DFT results

formula	space group	theory	result
In2AlP2As	I-4m2	MACE-MPA-0 (machine-learned potential)	unit cell volume (12 atoms) 303.8 Å³
10H-SiC	P3m1	PET-MAD-S 1.6 (machine-learned potential)	conventional cell volume (20 atoms) 207.1 Å³
thallium bismuth sulfide	R-3m	r²SCAN-L	unit cell volume (hexagonal axes) 330.2 Å³; number of atoms in the cell 12; volume per atom 27.52 Å³
GaPt$_{2}$NiSb$_{2}$	P6$_{3}$/mmc	r²SCAN	unit-cell volume 218.8 Å³; number of formula units Z 2